{"formula": "cubic double perovskite LuO6Pb2Ta", "xc": "HSE", "calculated E_g^dir [eV]": 3.48, "calculated SOC-corrected band gap [eV]": 3.10, "density [g cm⁻³]": 10.08, "energy above the convex hull of competing phases [meV/atom]": 92}